First-principles data

crystal; space group; theory; result
trigonal Cs2PuCl6; P-3m1, No. 164; DFT-LDA; "depth of absorption at 30.4 nm by TDDFT 69.5 nm; depth of absorption at 58.4 nm by TDDFT 11.6 nm; reflectance at 30.4 nm by TDDFT 0.41 %; reflectance at 58.4 nm by TDDFT 9.9 %; depth of absorption at 30.4 nm over that at 58.4 nm 6.0"
tetragonal Rb2WCl6; I4/mmm, No. 139; DFT-LDA; "depth of absorption at 30.4 nm by TDDFT 50.1 nm; depth of absorption at 58.4 nm by TDDFT 8.1 nm; reflectance at 30.4 nm by TDDFT 0.35 %; reflectance at 58.4 nm by TDDFT 12.3 %; depth of absorption at 30.4 nm over that at 58.4 nm 6.2"
tetragonal ScTa4C5; I4/m, No. 87; DFT-LDA; "depth of absorption at 30.4 nm by TDDFT 5.9 nm; depth of absorption at 58.4 nm by TDDFT 6.8 nm; reflectance at 30.4 nm by TDDFT 4.06 %; reflectance at 58.4 nm by TDDFT 33.2 %"
orthorhombic Li2MgCl4; Cmmm, No. 65; DFT-LDA; "depth of absorption at 30.4 nm by TDDFT 428.1 nm; depth of absorption at 58.4 nm by TDDFT 11.7 nm; reflectance at 30.4 nm by TDDFT 0.24 %; reflectance at 58.4 nm by TDDFT 8.8 %; depth of absorption at 30.4 nm over that at 58.4 nm 36.6"
orthorhombic MgS2; Pnnm, No. 58; DFT-LDA; "depth of absorption at 30.4 nm by TDDFT 386.4 nm; depth of absorption at 58.4 nm by TDDFT 22.3 nm; reflectance at 30.4 nm by TDDFT 0.18 %; reflectance at 58.4 nm by TDDFT 8.5 %; depth of absorption at 30.4 nm over that at 58.4 nm 17.3"
rhombohedral AcB3S6; R3, No. 146; DFT-LDA; "depth of absorption at 30.4 nm by TDDFT 123.8 nm; depth of absorption at 58.4 nm by TDDFT 8.2 nm; reflectance at 30.4 nm by TDDFT 0.53 %; reflectance at 58.4 nm by TDDFT 17.6 %; depth of absorption at 30.4 nm over that at 58.4 nm 15.2"
elpasolite Cs2NaLaCl6; -; DFT-LDA; "depth of absorption at 30.4 nm by TDDFT 107.6 nm; depth of absorption at 58.4 nm by TDDFT 13.2 nm; reflectance at 30.4 nm by TDDFT 0.33 %; reflectance at 58.4 nm by TDDFT 5.3 %; depth of absorption at 30.4 nm over that at 58.4 nm 8.1"
monoclinic BaMgS4; P2_1/c, No. 14; DFT-LDA; "depth of absorption at 30.4 nm by TDDFT 142.7 nm; depth of absorption at 58.4 nm by TDDFT 10.5 nm; reflectance at 30.4 nm by TDDFT 0.33 %; reflectance at 58.4 nm by TDDFT 11.6 %; depth of absorption at 30.4 nm over that at 58.4 nm 13.6"
hexagonal PtB; P6_3/mmc, No. 194; DFT (r2SCAN); "depth of absorption at 30.4 nm by TDDFT 10.2 nm; depth of absorption at 58.4 nm by TDDFT 5.3 nm; reflectance at 30.4 nm by TDDFT 3.28 %; reflectance at 58.4 nm by TDDFT 25.4 %"
hexagonal Be2HfN2; P6_3/mmc, No. 194; DFT-LDA; "depth of absorption at 30.4 nm by TDDFT 11.9 nm; depth of absorption at 58.4 nm by TDDFT 7.7 nm; reflectance at 30.4 nm by TDDFT 2.18 %; reflectance at 58.4 nm by TDDFT 25.9 %"
MoAlB MAB phase; Cmcm, No. 63; DFT-LDA; "depth of absorption at 30.4 nm by TDDFT 13.3 nm; depth of absorption at 58.4 nm by TDDFT 11.7 nm; reflectance at 30.4 nm by TDDFT 1.12 %; reflectance at 58.4 nm by TDDFT 22.4 %"
tetragonal SrHCl; P4/nmm, No. 129; DFT-LDA; "depth of absorption at 30.4 nm by TDDFT 42.2 nm; depth of absorption at 58.4 nm by TDDFT 11.4 nm; reflectance at 30.4 nm by TDDFT 0.86 %; reflectance at 58.4 nm by TDDFT 4.2 %; depth of absorption at 30.4 nm over that at 58.4 nm 3.7"
monoclinic IrPt3B2; Pm, No. 6; DFT-LDA; "depth of absorption at 30.4 nm by TDDFT 10.7 nm; depth of absorption at 58.4 nm by TDDFT 5.2 nm; reflectance at 30.4 nm by TDDFT 2.95 %; reflectance at 58.4 nm by TDDFT 22.0 %"
KHS; P4/nmm; DFT-LDA; "depth of absorption at 30.4 nm by TDDFT 76.1 nm; depth of absorption at 58.4 nm by TDDFT 17.2 nm; reflectance at 30.4 nm by TDDFT 0.45 %; reflectance at 58.4 nm by TDDFT 2.2 %; depth of absorption at 30.4 nm over that at 58.4 nm 4.4"
TcIr3PtBe3; I4/mmm; DFT (r2SCAN); "depth of absorption at 30.4 nm by TDDFT 16.5 nm; depth of absorption at 58.4 nm by TDDFT 4.9 nm; reflectance at 30.4 nm by TDDFT 1.33 %; reflectance at 58.4 nm by TDDFT 31.6 %"
tetragonal RbMgBr3; P4/mbm, No. 127; DFT-LDA; "depth of absorption at 30.4 nm by TDDFT 77.4 nm; depth of absorption at 58.4 nm by TDDFT 12.0 nm; reflectance at 30.4 nm by TDDFT 0.40 %; reflectance at 58.4 nm by TDDFT 7.2 %; depth of absorption at 30.4 nm over that at 58.4 nm 6.5"